First-principles data

With r2SCANh, we obtain for Hf2(CN2)F6 (Cmmm) a total magnetic moment per formula unit of 0.00 μB.
With r2SCAN+U, we obtain for the magnesium vanadium oxide Mg3VO4 (Pm-3m) a total magnetic moment per formula unit of 0.00 μB.
Calculations on intermetallic Ca5CdSn3 (R-3m) with PBEsol yield a total magnetic moment per formula unit of 0.00 μB.
With PBE, we obtain for the scandium beryllium carbide ScBeC (P6_3/mmc) a total magnetic moment per formula unit of 0.00 μB.